DFT results

[r²SCAN+rVV10] La4AsN2Te2 in C2/m, monoclinic: shear modulus = 27.9 GPa, Young modulus = 71.2 GPa, Poisson ratio (ν) = 0.28, calculated density = 6.17 g cm⁻³, modulus of hydrostatic compression = 53.2 GPa, A^U = 0.20
[r²SCAN shifted to the HSE06 gap] anti-Ruddlesden–Popper Ca4As2O in I4/mmm: calculated absorption onset relative to the band gap = 0.26 eV, direct-transition absorption onset at α = 10 × 10⁴ cm⁻¹ = 2.92 eV, direct absorption coefficient at 589 nm = 0.00 per μm, photovoltaic efficiency limit of a 0.5 μm film from direct optical transitions = 15.5 %
[HSE06] C8H6Cl2LiN2O5 in P-1, triclinic: calculated VBM–CBM gap = 1.2 eV
[HSE06] Na2IrO4 in Pbca, orthorhombic: enthalpy of formation = -1.0 eV/atom
[r²SCAN+U+rVV10] SrAgFe2Cl8 in C2/m, monoclinic: hull distance = 85 meV atom⁻¹, calculated density = 3.02 g cm⁻³
[r2SCAN] Th2RuIr3Si4 in P-4m2, tetragonal: principal EFG component Vzz at the Th site = 11.3 ×10²¹ V/m², Th-site field-gradient asymmetry parameter = 0.16, magnitude of CQ(Th) = 851 MHz, maximum thorium nuclear quadrupole resonance (NQR) frequency = 254 MHz, Ru-site field-gradient asymmetry parameter = 0.00
[r²SCAN+rVV10] TaS4At in P-1, triclinic: PDOS(EF) of tantalum 5d orbitals per eV per atom of Ta = 0.073, PDOS(EF) of sulfur 3p orbitals per eV per atom of S = 0.010, PDOS(EF) of astatine 6p orbitals per eV per atom of At = 0.079
[r2SCAN] Ca3Cd2In in Cmmm, orthorhombic: DOS at EF = 0.54 per eV per atom
[r²SCAN+U] PbBiFeTiO6 in Imm2, orthorhombic: largest sphere-integrated spin magnetic moment = 3.76 μ_B
[r2SCAN] La3Pd4Si4 in Immm: average Bader charge of La = 1.59 e, average Bader charge of Pd = -0.95 e, average Bader charge of Si = -0.24 e
[r²SCAN+rVV10] BiPCl in C2/m, monoclinic: electron band mass = 0.39 mₑ
[r2SCAN] CsRh2As2 in I4/mmm, tetragonal: enthalpy of formation = -0.7 eV/atom